First-principles data

a-SiCaLaAlOxNy (Si:Ca:La:Al = 50:23:20:7, O:N = 63:37) | DFT-r2SCAN (remark: a learned potential made the glass) | static dielectric constant: 12.482
amorphous Sn7Se74S19 | DFT-r2SCAN (remark: a learned potential made the glass) | static dielectric constant: 7.706
a-Al0.61Hf0.34Si0.05O1.695 | DFT-r2SCAN (remark: a learned potential made the glass) | static dielectric constant: 12.012
a-ZrScHfOxNy (Zr:Sc:Hf = 86:8:6, O:N = 87:13) | DFT-r2SCAN (remark: a learned potential made the glass) | static dielectric constant: 25.136
a-Hf0.58Al0.16La0.13Ti0.13O1.855 | DFT-r2SCAN (remark: a learned potential made the glass) | static dielectric constant: 18.962
a-Sn0.77Ga0.12In0.11O1.89 | DFT-r2SCAN (remark: a learned potential made the glass) | static dielectric constant: 14.020
a-Hf0.62Ti0.2La0.1Nb0.08O1.99 | DFT-r2SCAN (remark: a learned potential made the glass) | static dielectric constant: 19.816
a-AlLaYBOxNy (Al:La:Y:B = 46:24:19:11, O:N = 59:41) | DFT-r2SCAN (remark: a learned potential made the glass) | static dielectric constant: 16.348
amorphous Ge16Sb10As6S68 | DFT-r2SCAN (remark: a learned potential made the glass) | static dielectric constant: 7.873
a-Ta0.6La0.23Al0.17O2.1 | DFT-r2SCAN (remark: a learned potential made the glass) | static dielectric constant: 19.310
amorphous Zn46Sn35Mg19 oxide | DFT-r2SCAN (remark: a learned potential made the glass) | static dielectric constant: 13.960
amorphous Ge29Sb19Si13Se39 | DFT-r2SCAN (remark: a learned potential made the glass) | static dielectric constant: 15.433
a-As33Se67 | DFT-r2SCAN (remark: a learned potential made the glass) | static dielectric constant: 10.002
a-Al0.91Hf0.09O1.545 | DFT-r2SCAN (remark: a learned potential made the glass) | static dielectric constant: 9.666
a-Ta0.7Si0.2Ti0.1O2.35 | DFT-r2SCAN (remark: a learned potential made the glass) | static dielectric constant: 14.266
a-Si0.53Zn0.31Zr0.16O1.69 | DFT-r2SCAN (remark: a learned potential made the glass) | static dielectric constant: 8.539